DFT results

Q: What does r2SCAN meta-GGA give for ScUS3 in #63?
A: The shear modulus G is 46.9 GPa, the E-modulus is 119 GPa, the ν is 0.27, the ρ is 5.94 g/cm^3, the incompressibility K is 84.0 GPa and the universal anisotropy index A^U is 0.25.

Task: estimate the r2SCAN meta-GGA result for NbCo2B in P21/c.
Answer: shear modulus G 150 GPa, E-modulus 372 GPa, ν 0.24, ρ 8.54 g/cm^3, incompressibility K 241 GPa and universal anisotropy index A^U 0.18

Q: What does r2SCAN meta-GGA give for BaSi(AsO4)2 in C2/m?
A: The shear modulus G is 52.9 GPa, the E-modulus is 129 GPa, the ν is 0.22, the ρ is 4.58 g/cm^3, the incompressibility K is 65.9 GPa and the universal anisotropy index A^U is 0.85.

Q: What does r2SCAN+rVV10 give for Ag4HfTe4 in #121?
A: The shear modulus G is 13.6 GPa, the E-modulus is 37.0 GPa, the ν is 0.36, the ρ is 6.97 g/cm^3, the incompressibility K is 43.2 GPa and the universal anisotropy index A^U is 0.23.

Q: What does r2SCAN meta-GGA give for MgAg7Zn4 in #2?
A: The shear modulus G is 27.6 GPa, the E-modulus is 75.7 GPa, the ν is 0.37, the ρ is 8.86 g/cm^3, the incompressibility K is 96.5 GPa and the universal anisotropy index A^U is 3.8.

Q: What does r2SCAN meta-GGA give for ordered Hf0.25Ti0.75 in #194?
A: The shear modulus G is 53.3 GPa, the E-modulus is 138 GPa, the ν is 0.30, the ρ is 7.19 g/cm^3, the incompressibility K is 114 GPa and the universal anisotropy index A^U is 0.01.

Task: estimate the r2SCAN meta-GGA result for HfFeCoSn in #216.
Answer: shear modulus G 92.6 GPa, E-modulus 230 GPa, ν 0.24, ρ 11.2 g/cm^3, incompressibility K 149 GPa and universal anisotropy index A^U 0.07

Task: estimate the r2SCAN meta-GGA result for ZrTi2Ni2Pd2As4 in Pm.
Answer: shear modulus G 63.1 GPa, E-modulus 165 GPa, ν 0.31, ρ 7.65 g/cm^3, incompressibility K 141 GPa and universal anisotropy index A^U 0.14